## TiTaNb2 (space group P4/mmm, tetragonal)
r²SCAN results
wavelength at the reflectance minimum: 540 nm
reflectance R(λ_dip): 44 %

## Sr2Mg (space group P4/mmm, tetragonal)
r²SCAN results
wavelength at the reflectance minimum: 550 nm
reflectance R(λ_dip): 46 %

## Y6PN2S2 (space group C2/m, monoclinic)
r²SCAN results
wavelength at the reflectance minimum: 480 nm
reflectance R(λ_dip): 21 %

## LaVON (space group P4/nmm, tetragonal)
r²SCAN results
wavelength at the reflectance minimum: 450 nm
reflectance R(λ_dip): 30 %

## PdCu3Ga3 (space group P63/m, hexagonal)
r²SCAN results
wavelength at the reflectance minimum: 620 nm
reflectance R(λ_dip): 55 %

## PdAuGa4 (space group I41/amd, tetragonal)
r²SCAN results
wavelength at the reflectance minimum: 520 nm
reflectance R(λ_dip): 53 %

## L21 Pd2ZrSn
r²SCAN results
wavelength at the reflectance minimum: 390 nm
reflectance R(λ_dip): 40 %

## LaRhIn (space group P-62m, hexagonal)
r²SCAN results
wavelength at the reflectance minimum: 700 nm
reflectance R(λ_dip): 45 %

## MnCoRuZn (space group F-43m, cubic)
r²SCAN results
wavelength at the reflectance minimum: 460 nm
reflectance R(λ_dip): 55 %

## Ba2MgPd4Sb3 (space group P-4m2, tetragonal)
r²SCAN results
wavelength at the reflectance minimum: 490 nm
reflectance R(λ_dip): 31 %

## CaHf5N6 (space group C2/m, monoclinic)
r²SCAN results
wavelength at the reflectance minimum: 410 nm
reflectance R(λ_dip): 5 %

## Ca4Al5 (space group P63/mmc, hexagonal)
r²SCAN results
wavelength at the reflectance minimum: 410 nm
reflectance R(λ_dip): 50 %